Crystal & Symmetry & System & Functional & Result \\
\hline
C18H12N2O4Zn & P-1 & - & r2SCAN+rVV10 & average atomic basin volume of nitrogen from Bader analysis 13.7 Å3; average atomic basin volume of hydrogen from Bader analysis 6.0 Å3; average atomic basin volume of zinc from Bader analysis 9.3 Å3; average atomic basin volume of carbon from Bader analysis 10.3 Å3; average atomic basin volume of oxygen from Bader analysis 15.9 Å3 \\
PbSbO$_2$F & P2$_1$/m, No. 11 & - & DFT (PBEsol) & lowest q = 0 optical phonon frequency ν$_{opt}$ (minus sign if imaginary) 43.28 1/cm; direction-averaged optical dielectric constant 4.725; long-wavelength refractive index n$_∞$ averaged over polarisation directions 2.174 \\
Si2ON2 & Pbcn & temperature: 300 & Boltzmann equation in PET-MAD, on a structure that the potential relaxed and DFT didn't & average phonon thermal conductivity at room temperature from Boltzmann transport with an ML potential 61.63 W/(m K); κ$_L$ along the highest-κ$_L$ direction (BTE, MLIP, 300 K) 73.41 W/(m K); LTC in the most thermally resistive direction at room temperature from the phonon Boltzmann equation with MLIP force constants 40.09 W/(m K); κ$_{ph}$ anisotropy ratio (max/min, 300 K, MLFF + BTE) 1.83; orientation-averaged phonon thermal conductivity at room temperature excluding phonon-isotope scattering (BTE with MLIP force constants) 62.43 W/(m K); mean relative phonon linewidth at room temperature (BTE, machine-learning potential) 0.41 % \\
V$_6$O$_5$F$_{19}$ & P1, No. 1 & - & r2SCAN+U+rVV10 & mean Bader charge on vanadium atoms 2.47 e; mean Bader charge on oxygen atoms -0.75 e; mean Bader charge on fluorine atoms -0.58 e \\
Ag$_2$Cr$_2$TiS$_6$ & P$\bar{3}$1m, No. 162 & - & hybrid DFT (HSE06) & calculated band gap 1.41 eV \\
CaIr$_4$Ge$_2$ & P4$_2$/mnm, No. 136 & - & DFT (r2SCAN) & electric field gradient V$_{zz}$ at Ca -1.48 ×10²¹ V/m²; η$_Q$(Ca) 0.81; magnitude of e²qQ/h at the Ca site 1.46 MHz; highest Ca NQR frequency 0.292 MHz; electric field gradient V$_{zz}$ at Ge 6.98 ×10²¹ V/m²; η$_Q$(Ge) 0.15 \\
NaAcPdO$_3$ & Immm, No. 71 & - & DFT (r2SCAN) & number of electrons in occupied 2p states per O atom 4.8; oxygen 2p band centre (filled states only, valence band top at zero) -2.88 eV \\
V$_2$Ni$_3$Si & R$\bar{3}$m, No. 166 & - & DFT (r2SCAN) & C$_{11}$ 366 GPa; C$_{12}$ 104 GPa; C$_{13}$ 109 GPa; C$_{33}$ 414 GPa; C$_{44}$ 119 GPa; C$_{14}$ 7.7 GPa \\